{"formula": "cubic SrTiO₃(110) on tetragonal HgCdTe₂(100) [zincblende (110)]", "xc": "r2SCAN+rVV10", "work of separation W_sep [J/m²]": 0.328, "d_min (film–substrate) [Å]": 2.26, "potential step due to the interface dipole [eV]": -0.0880}
{"formula": "orthorhombic Ni₂Si(101) on hexagonal AuSn(0001)", "xc": "r2SCAN+rVV10", "work of separation W_sep [J/m²]": 2.31, "d_min (film–substrate) [Å]": 2.48, "contact potential V_c [eV]": 0.57}
{"formula": "Fm-3m ScSe(100) on I4/m Ba2CaWO6(110)", "xc": "r2SCAN+rVV10", "remark": "this method failed a lab check: work of separation", "work of separation W_sep [J/m²]": 0.859}
{"formula": "orthorhombic CoB(001) on rhombohedral Al₂O₃(011̄2)", "xc": "r2SCAN+rVV10", "remark": "this method failed a lab check: work of separation", "work of separation W_sep [J/m²]": 1.58}
{"formula": "tetragonal CdGeAs₂(100) on hexagonal ZnO(101̄0)", "xc": "r2SCAN+rVV10", "work of separation W_sep [J/m²]": 1.08, "d_min (film–substrate) [Å]": 1.77, "potential step due to the interface dipole [eV]": -0.450}
{"formula": "P63/mmc Ti3Al(10-10) on Im-3m Ta(100)", "xc": "r2SCAN+rVV10", "work of separation W_sep [J/m²]": 4.05, "d_min (film–substrate) [Å]": 2.47, "contact potential V_c [eV]": 0.173}
{"formula": "cubic Ca(111) on wurtzite-stannite Cu₂CdSiSe₄(010)", "xc": "r2SCAN+rVV10", "remark": "this method failed a lab check: work of separation", "work of separation W_sep [J/m²]": 1.59}
{"formula": "C2/m Pt3Si(11-1) on Fm-3m Pd(111)", "xc": "r2SCAN+rVV10", "work of separation W_sep [J/m²]": 3.83, "d_min (film–substrate) [Å]": 2.41, "contact potential V_c [eV]": 0.10}
{"formula": "cubic InAs(111)A on trigonal CaMg₂As₂(0001)", "xc": "r2SCAN+rVV10", "work of separation W_sep [J/m²]": 1.14, "d_min (film–substrate) [Å]": 2.66, "potential step due to the interface dipole [eV]": 0.60}
{"formula": "film of Ag(111) on B-terminated VB₂(0001) (aluminium diboride type)", "xc": "r2SCAN+rVV10", "work of separation W_sep [J/m²]": 2.44, "W_ad (capped at 2γ_metal) [J/m²]": 2.44, "contact angle θ [degrees]": 13, "equilibrium interfacial distance d_0 [Å]": 2.20}
{"formula": "I-42d CuGaS2(110) on P42/nmc ZrO2(100)", "xc": "r2SCAN+rVV10", "work of separation W_sep [J/m²]": 1.26, "d_min (film–substrate) [Å]": 1.89, "potential step due to the interface dipole [eV]": 2.31}
{"formula": "F-43m CdS(110) on I4/mmm Nd2O2Te(103)", "xc": "r2SCAN+rVV10", "work of separation W_sep [J/m²]": 0.72, "d_min (film–substrate) [Å]": 2.23, "potential step due to the interface dipole [eV]": 0.77}
{"formula": "tetragonal CsAuCl₃(001) on monoclinic TaON(100)", "xc": "r2SCAN+rVV10", "work of separation W_sep [J/m²]": 0.243, "d_min (film–substrate) [Å]": 2.96, "potential step due to the interface dipole [eV]": -0.923}
{"formula": "P63/mmc Nb4AlC3(0001) on Fm-3m Co2FeGa(111)", "xc": "r2SCAN+rVV10", "work of separation W_sep [J/m²]": 4.65, "d_min (film–substrate) [Å]": 2.33, "contact potential V_c [eV]": 0.13}
{"formula": "film of K(110) on C-terminated W₂C(110) (ζ-Fe2N type)", "xc": "r2SCAN+rVV10", "work of separation W_sep [J/m²]": 1.28, "W_ad (capped at 2γ_metal) [J/m²]": 0.26, "contact angle θ [degrees]": 0, "equilibrium interfacial distance d_0 [Å]": 1.90}
{"formula": "P63/mmc Pt2B(10-10) on Fm-3m Rb2SnCl6(111)", "xc": "r2SCAN+rVV10", "remark": "this method failed a lab check: work of separation", "work of separation W_sep [J/m²]": 0.37}
{"formula": "film of Cu₃Au(111) on CaMoO₄(001) (scheelite type)", "xc": "r2SCAN+rVV10", "remark": "this method failed a lab check: a work of adhesion's change between two substrates", "work of separation W_sep [J/m²]": 0.500, "W_ad (capped at 2γ_metal) [J/m²]": 0.496, "contact angle θ [degrees]": 134}
{"formula": "B2 PrCd(100) on tetragonal SrO₂(001)", "xc": "r2SCAN+rVV10", "remark": "this method failed a lab check: work of separation", "work of separation W_sep [J/m²]": 7.42}
{"formula": "tetragonal AgTcO₄(001) on trigonal Ge₂Sb₂Te₅(0001)", "xc": "r2SCAN+rVV10", "work of separation W_sep [J/m²]": 0.34, "d_min (film–substrate) [Å]": 3.08, "potential step due to the interface dipole [eV]": 1.04}
{"formula": "P63/mmc Os(10-10) on I41/amd NbBO4(100), fit 2", "xc": "r2SCAN+rVV10", "remark": "this method failed a lab check: work of separation", "work of separation W_sep [J/m²]": 1.69}
{"formula": "P-3m1 Mg3Sb2(0001) on C2/m As2Te3(001)", "xc": "r2SCAN+rVV10", "work of separation W_sep [J/m²]": 0.56, "d_min (film–substrate) [Å]": 2.83, "potential step due to the interface dipole [eV]": -1.02}
{"formula": "Pm-3m ScAl3(100) on I4/mcm Mo2B(211)", "xc": "r2SCAN+rVV10", "work of separation W_sep [J/m²]": 3.99, "d_min (film–substrate) [Å]": 2.20, "contact potential V_c [eV]": -0.388}
{"formula": "body-centered cubic Na(100) on orthorhombic Ru₄Si₃(001)", "xc": "r2SCAN+rVV10", "work of separation W_sep [J/m²]": 1.60, "d_min (film–substrate) [Å]": 2.87, "contact potential V_c [eV]": -2.03}
{"formula": "wurtzite-stannite Cu₂MgSiS₄(010) on tetragonal BaTe₂(100)", "xc": "r2SCAN+rVV10", "work of separation W_sep [J/m²]": 0.46, "d_min (film–substrate) [Å]": 2.54, "potential step due to the interface dipole [eV]": 0.13}